- Sn2Y (space group Cmcm, no. 63): DFT (LDA) unit cell volume (12 atoms) 297.9 Å³
- CaMgCl4 (space group P2/m, no. 10): PBE+D3(BJ) cell volume V 148.1 Å³, number of atoms in the cell 6
- Al2Ga3PSb4 (space group R3m, no. 160): PET-OMAD-S (machine-learned potential) conventional cell volume (hexagonal axes) 810.3 Å³, number of formula units Z 3
- ordered Cd0.5Zn0.5S0.25Se0.75 (space group P3m1, no. 156): hybrid DFT (HSE06) conventional cell volume (8 atoms) 201.3 Å³
- Cu3O2 (space group R-3m): DFT (r2SCAN) cell volume V (hexagonal axes) 188.2 Å³, number of atoms in the cell 15
- CsLaMgTe2S (space group Cmcm): DFT (r2SCAN) unit-cell volume (Z = 4) 883.2 Å³, volume per atom 36.80 Å³
- 2H-SiC (space group P6_3mc, no. 186): Tersoff (force field) unit cell volume (4 atoms) 40.34 Å³
- TaYF8 (space group Pm-3m, no. 221): r2SCAN+rVV10 unit cell volume (Z = 1) 121.0 Å³, volume per atom 12.10 Å³
- Ga2Be2Te4Se (space group C2, no. 5): DFT (r2SCAN) unit-cell volume 471.6 Å³, number of atoms in the cell 18
- ordered In0.25Ga0.75P0.25As0.75 (space group Amm2, no. 38): PET-MAD-S 1.6 (machine-learned potential) cell volume V 377.1 Å³, number of atoms in the cell 16, volume per atom 23.57 Å³
- α-Zr: DFT-PBE cell volume V (2 atoms) 46.78 Å³
- TaI3Br2 (space group Pmmn): r2SCAN+D4 unit cell volume (Z = 2) 523.2 Å³, volume per atom 43.60 Å³